{"formula": "Ni3TiP2", "sg": "No. 31", "xc": "DFT-PBEsol", "volume of the conventional unit cell (12 atoms) [Å³]": 138.1, "volume per atom [Å³]": 11.51}